Computed values

| Compound | Space group | Case | Method | Remark | Result |
|---|---|---|---|---|---|
| monoclinic PtAuTe₄ | C2/m, No. 12 | - | r²SCAN+rVV10 | - | electronic density of states N(E_F) with SO coupling 0.36 per eV per atom |
| triclinic Rb₂In₂(Te₄O₁₀)(TeO₃)₂ | P-1, No. 2 | oxygen-site fluorine, 2i position, fractional coordinates 0.27, 0.89, 0.15 | r²SCAN with HSE06 band edges | further charges may be stable | (+/−) level relative to the valence band maximum 3.11 eV; (+/−) level's depth below the conduction band minimum 1.19 eV |